Computed values

## 10^15.5 cm⁻³ Mg-doped InP from growth at 600 °C and anion share 0.7
Our DFT code (r²SCAN) results
remark: an upper limit
compensating charge density (log10 of the value in cm⁻³): 12

## 10^18.35 cm⁻³ Al-doped 4H-SiC from growth at 1200 °C and anion share 1
Our DFT code (r²SCAN) results
remark: an upper limit
compensating charge density (log10 of the value in cm⁻³): 12

## 10^20.6 cm⁻³ Nb-doped WSe2 from growth at 1100 °C and anion share 0.65
HSE06 defect energies with mass action results
remark: an upper limit
compensating charge density (log10 of the value in cm⁻³): 12

## WS2 doped to 10^17.1 cm⁻³ with arsenic, grown at 600 °C in 10^−3.5 bar of hydrogen with the anion chemical potential a fraction 0.3 of the way from the anion-poor to the anion-rich limit, and subsequently annealed at 425 °C
VASP (PBEsol) results
remark: hydrogen from H2 or its compound with the anion, whichever gives it the lower chemical potential; an upper limit
compensating charge density (log10 of the value in cm⁻³): 12

## Cu2O, doped with 10^15 cm⁻³ N, grown at 780 °C with anion share 0.5
VASP (PBEsol with hybrid band edges) results
compensating charge density (log10 of the value in cm⁻³): 18.71

## CuAlO2 with 50% CuGaO2, doped with 10^19.9 cm⁻³ Mg, grown at 700 °C with anion share 0.6 and copper share 1 and 10^−2 bar of hydrogen, annealed at 600 °C
HSE06 defect energies in mass-action equilibrium results
remark: hydrogen from H2 or its compound with the anion, whichever gives it the lower chemical potential; an upper limit
compensating charge density (log10 of the value in cm⁻³): 12

## 10^17.2 cm⁻³ Be-doped GaP from growth at 800 °C and anion share 0.35
HSE (33% exact exchange) defect energies in mass action results
remark: an upper limit
compensating charge density (log10 of the value in cm⁻³): 12